DFT results

crystal; space group; case; functional; remark; result; measured
orthorhombic CaGeO3 perovskite; -; -; DFT-LDA; -; computed minimum direct band gap 2.473 eV; -
VMn2NiP2; Pmc21, #26; -; r2SCAN meta-GGA; metallic, and in good metals electrons carry most of the heat; "Pugh's ratio B/G 1.31; v_l 6.10 km/s; transverse acoustic velocity 3.75 km/s; average acoustic velocity 4.14 km/s; Debye characteristic temperature 535 K; glass limit of κ_lat 1.4 W/mK"; -
SrLaAuSe3; Cmcm, #63; -; HSE06 hybrid DFT; -; "computed minimum direct band gap 2.07 eV; computed electronic band gap E_g with SOC included 1.97 eV; computed minimum vertical band gap in the presence of SOC 1.97 eV"; -
Cs2Sn(NH2)6; P-3, #147; hole trapped by its own lattice distortion; r2SCAN+rVV10; -; "polaron self-trapping energy 0.60 eV; level position above the VBM 1.69 eV; lattice distortion energy 1.09 eV"; -
Ca4CuP3; P63/mmc, #194; -; r2SCAN shifted to the HSE06 gap; -; "ordinary refractive index at 589 nm 3.32; index of refraction along c at a wavelength of 589 nm 3.28"; -
Co3O2F4; P21, #4; -; r2SCAN+U; -; "formation energy relative to the convex hull 93 meV/atom; mass per unit volume 4.82 g/cm3"; -
Ag0.062Cd0.938S; P63mc, #186; chemically disordered alloy; r2SCAN+rVV10; -; site-averaged size of the atomic-sphere spin moment on silver 0.13 Bohr magnetons; -
C14H30CuN8O2S2; P-1, #2; -; r2SCAN+rVV10; -; "copper electric field gradient (V_zz) -3.85 ×10²¹ V/m²; Cu quadrupolar asymmetry parameter η_Q 0.26; size of the Cu NMR quadrupolar coupling C_Q 20.5 MHz; maximum copper nuclear quadrupole resonance (NQR) frequency 10.4 MHz; oxygen electric field gradient (V_zz) 15.8 ×10²¹ V/m²; O quadrupolar asymmetry parameter η_Q 0.98"; -
InCr(BO3)2; R-3, #148; temp. 300 K; r2SCAN+U; -; "frequency ω at which the normalized cumulative κ_L reaches 50% 82 1/cm; frequency ω at which the normalized cumulative κ_L reaches 90% 229 1/cm"; -
3R-CuScO2; -; Cu 2p3/2 core level; HSE06 hybrid DFT; -; E_B referred to the valence-band maximum (VBM) 929.34 eV; -
SnGa4S7; Pc, #7; -; DFT (PBEsol); -; direction-averaged hole mass m_h (harmonic mean) 1.293 m_0; -
C4H6K2MoO11; P21, #4; -; r2SCAN meta-GGA; -; r2SCAN E_g w/o SOC 3.26 eV; -
HfTa3Si2; Fmm2, #42; -; HSE06 hybrid DFT; doubtful: it includes the strain energy of another functional's geometry; formation energy from the elements -0.7 eV per atom; -
cubic titanium carbide (100)/orthorhombic thallium iodide (010) junction; -; -; r2SCAN+rVV10; -; "shortest film–substrate distance 3.15 Å; dipole-induced potential shift at the interface 0.26 eV"; -
Ca3In2O6; Pmc21, #26; -; r2SCAN meta-GGA; -; low-frequency dielectric constant 15; -
Sr2GaSnS5; Cmc21, #36; -; r2SCAN meta-GGA; -; "Sr 4d projected DOS at the Fermi level (states/eV per Sr atom) 0.11; Ga 4s projected DOS at the Fermi level (states/eV per Ga atom) 0.068; Ga 4p projected DOS at the Fermi level (states/eV per Ga atom) 0.061; Sn 5s projected DOS at the Fermi level (states/eV per Sn atom) 1.13; Sn 5p projected DOS at the Fermi level (states/eV per Sn atom) 0.13; S 3p projected DOS at the Fermi level (states/eV per S atom) 0.35"; -
Ca2Al(OH)6Br·2H2O; P-1; -; r2SCAN+rVV10; -; "mean Bader atomic volume of calcium 11.6 Å3; mean Bader atomic volume of aluminum 3.2 Å3; mean Bader atomic volume of oxygen 16.7 Å3; mean Bader atomic volume of hydrogen 2.9 Å3; mean Bader atomic volume of bromine 37.1 Å3"; -
La2ScIn; P4/mmm; -; r2SCAN meta-GGA; -; "mean Bader atomic volume of lanthanum 28.9 Å3; mean Bader atomic volume of scandium 19.6 Å3; mean Bader atomic volume of indium 40.6 Å3"; -
Rh2Ga5; C2/c; -; r2SCAN meta-GGA; -; "elastic stiffness C44 66.4 GPa; elastic stiffness C55 71.6 GPa; elastic stiffness C66 56.1 GPa; elastic stiffness C15 12.0 GPa; elastic stiffness C25 11.6 GPa; elastic stiffness C35 44.9 GPa"; -
Sr3Al11; Immm, #71; -; r2SCAN meta-GGA; -; "Al 3p orbital occupancy per atom 2.3; band center ε_3p − E_F of occupied Al states -2.99 eV"; -
Mg2Te2O7; Cm, #8; -; r2SCAN meta-GGA; elastically unstable; "elastic stiffness C11 202 GPa; elastic stiffness C12 52.9 GPa; elastic stiffness C13 54.8 GPa; elastic stiffness C22 115 GPa; elastic stiffness C23 32.7 GPa; elastic stiffness C33 135 GPa"; -
ordered Mg0.7Zn0.3; C2/m, #12; -; r2SCAN meta-GGA; metallic, and in good metals electrons carry most of the heat; "Pugh's ratio B/G 2.81; v_l 4.70 km/s; transverse acoustic velocity 2.31 km/s; average acoustic velocity 2.59 km/s; Debye characteristic temperature 287 K; glass limit of κ_lat 0.72 W/mK"; Mg0.7Zn0.3 (amorphous, metallic glass): Debye temperature = 327 K (296 K, high-temperature limit, from second moment of generalized frequency distribution, inelastic neutron scattering)
Sr2VN3; C2/c; holes; r2SCAN + spin-orbit coupling; -; "thermoelectric power (TEP) at 900 K with doping of 1e+18 per cubic centimetre 757 μV K⁻¹; thermoelectric power (TEP) at 900 K with doping of 1e+19 per cubic centimetre 559 μV K⁻¹; thermoelectric power (TEP) at 900 K with doping of 1e+20 per cubic centimetre 361 μV K⁻¹; thermoelectric power (TEP) at 900 K with doping of 1e+21 per cubic centimetre 170 μV K⁻¹"; -
BaUO4; Pbcm, #57; temp. 600 K; r2SCAN meta-GGA; -; "phonon frequency at 50% of cumulative κ_lat (grain size 100 nm) 75 1/cm; phonon frequency at 90% of cumulative κ_lat (grain size 100 nm) 503 1/cm"; -